Compound & Space group & System & Method & Remark & Result & measured \\
\hline
WCo12 & Im-3 & - & SevenNet-l3i5 (machine-learned potential) & - & volume 11 Å³/atom & - \\
Ca2Pt4AlGe3 & P-4m2 & - & r2SCAN meta-GGA & - & mean Bader atomic volume of calcium 13.3 Å^3; mean Bader atomic volume of platinum 25.7 Å^3; mean Bader atomic volume of aluminum 7.0 Å^3; mean Bader atomic volume of germanium 16.3 Å^3 & - \\
α-quartz SiO2 & P3_221 & potassium-carbon pair (K_i–C_Si) & HSE06 hybrid DFT & the host may rearrange around C_Si–K_i(-1) & transition level ε(-1/0) measured from the VBM 5.84 eV; transition level ε(-1/0) measured down from the CBM 1.95 eV & - \\
orthorhombic TiCrAs & Pnma & double counting: fixed, bands: pbesol, kelvin: 600 & PBEsol+DMFT at 600 K with a fixed double counting, paramagnetic & - & DMFT-calculated electronic gap of the paramagnet 0.0 eV; m*/m_band (DMFT) 2.60; Sommerfeld coefficient γ per formula unit from DMFT 22.9 mJ/(mol K²); largest PM-state long-lived site magnetic moment along one axis calculated with DMFT 1.50 μB; largest instantaneous local magnetic moment along one axis from DMFT 2.49 μB & - \\
Cu3Au-type MnPt3 & - & under biaxial strain of -1.6% in the (110) plane & r2SCAN+rVV10 & - & density of states within about 0.2 eV of the Fermi energy 0.687 states/eV per atom; mean carrier speed at the Fermi energy 4.793 10⁵ m/s; spin polarisation of the electronic states near the Fermi level 21.26 %; largest local magnetic moment (spin contribution) 4.017 μB & unstrained MnPt3 (Pm-3m): ordered moment 3.6 μB (for Mn) \\
orthorhombic EuCo2Ga3 & Cmcm & - & r2SCAN+U & - & magnetic transition temperature (MFA) 962 K; Curie–Weiss temperature 98 K; magnon energy bandwidth 708 meV; maximum magnon velocity 7.2 km s⁻¹ & - \\
tetragonal NiPt5Fe2 & I4/mmm & - & EAM (force field) & - & G_Hill 68.07 GPa; E_VRH 186.7 GPa; max. Γ phonon freq. (computed cell) 220.6 1/cm; Ni3Fe–Pt3Fe mixing energy (Pm-3m endmembers as reference) -38.14 meV/atom; Hill-averaged Poisson ratio 0.371; polycrystalline longitudinal sound velocity 4.319 km s⁻¹ & - \\
tetragonal BaRhIn5 & P4/mmm & - & r2SCAN meta-GGA & - & spectral width of the hyperbolic regime 0.00 eV; average interband ε₂ between 800 and 2500 nm 38 & - \\
NaAuF4 & I4/mcm & - & r2SCAN meta-GGA & - & convex hull distance ΔE_hull 0.0 meV/atom; cohesive energy Ec 3.25 eV/atom; density ρ 5.97 g/cc; formation enthalpy with spin-orbit coupling -1.934 eV/atom & density 5.88 g/cm³ (KBrF4 type, powder, X-ray density) \\
monoclinic Li2Sc2TiS6 & C2/m & - & r2SCAN meta-GGA & - & ΔHf -1.9 eV/atom & - \\
orthorhombic NaAs4O6Br & Pnma & - & r2SCAN+rVV10 & - & monolayer thickness t (top to bottom atomic plane) 7.86 angstrom; monolayer strain on release from the crystal -0.6 %; centre-to-centre layer separation in the crystal 9.34 angstrom; nearest atom-pair distance across the interlayer gap 3.22 angstrom & - \\
monoclinic NiP2 & C2/c & - & r2SCAN meta-GGA & - & average frequency weighted by the Ni partial VDOS 223 1/cm; average frequency weighted by the P partial VDOS 343 1/cm & - \\
triclinic KPu2Br8 & P-1 & - & r2SCAN+U & - & Vzz(K) -1.34 ×10²¹ V/m²; EFG asymmetry (K) 0.95; abs(CQ) for K 1.95 MHz; highest ν_NQR(K) 1.11 MHz & - \\
tetragonal La2PdPt3Ga4 & P-4m2 & - & r2SCAN meta-GGA & - & mean Bader atomic volume of lanthanum 21.3 Å^3; mean Bader atomic volume of palladium 20.1 Å^3; mean Bader atomic volume of platinum 25.0 Å^3; mean Bader atomic volume of gallium 14.4 Å^3 & - \\
monoclinic Pd3Au4 & C2/m & - & r2SCAN meta-GGA & - & density ρ 16.06 g/cc; energy above the convex hull of competing phases 2 meV/atom; cohesive energy Ec 3.82 eV/atom; total DOS at the Fermi energy 0.32 per eV per atom & - \\
tetragonal Na2MnGe2Se6 & I4/mcm & - & HSE06 hybrid DFT & - & calculated minimum direct band gap 2.39 eV & - \\